Calculated properties

PBEsol+DMFT predicts that CoPd2Zn (P4mm, #99) has an electronic heat capacity coefficient γ of 76.36 mJ/(mol K²).

PBEsol+DMFT gives Ru2Sn2Sr (I4/mmm, #139) an electronic heat capacity coefficient γ of 5.230 mJ/(mol K²).

PBEsol+DMFT predicts that ZnNi5 (Cmmm) (-1.5% uniaxial strain along [100]) has an electronic heat capacity coefficient γ of 62.88 mJ/(mol K²).

PBEsol+DMFT gives CCaRu (P4/nmm, #129) (P = 1.5 GPa) an electronic heat capacity coefficient γ of 3.666 mJ/(mol K²).

PBEsol+DMFT gives MoNi3 (Pmmn, #59) an electronic heat capacity coefficient γ of 10.228 mJ/(mol K²).

PBEsol+DMFT gives Zr2Fe3Ni (R-3m) (remark: not the ground state) an electronic heat capacity coefficient γ of 68.04 mJ/(mol K²).

PBEsol+DMFT gives PtRu2 (C2/c, #15) an electronic heat capacity coefficient γ of 9.321 mJ/(mol K²).

PBEsol+DMFT gives a (111) film of Ru3V (~9 Å thick) an electronic heat capacity coefficient γ of 11.408 mJ/(mol K²).

PBEsol+DMFT gives La2RuSe (P4/mmm, #123) an electronic heat capacity coefficient γ of 6.596 mJ/(mol K²).

PBEsol+DMFT predicts that MnNiSSe (Pmm2, #25) (uniaxial [010] strain of +2%) has an electronic heat capacity coefficient γ of 13.504 mJ/(mol K²).

PBEsol+DMFT predicts that HfNi2Si2 (I4/mmm, #139) (uniaxial [100] strain of -0.75%) has an electronic heat capacity coefficient γ of 5.690 mJ/(mol K²).

PBEsol+DMFT predicts that Cu2TiTe3 (P21/m) (remark: doubtful: the k-mesh, or the interpolation on it, may be too coarse) has an electronic heat capacity coefficient γ of 2.418 mJ/(mol K²).